crystal; symmetry; case; functional; remark; result
β1-Cu3Al; Fm-3m; +2% (111) biaxial strain; PBEsol+D3(BJ); without LO-TO splitting; maximum zone-center phonon frequency (no LO-TO splitting) 325 cm^-1
CuNi2AuN; P4/mmm; -; r²SCAN; without LO-TO splitting; maximum zone-center phonon frequency (no LO-TO splitting) 558 cm^-1
ScMgZnGa; F-43m; -; r²SCAN; -; formation energy per atom -0.38 eV per atom
Ag2IrO4; C2/m; -; r²SCAN; -; elastic constant C46 -5.7 GPa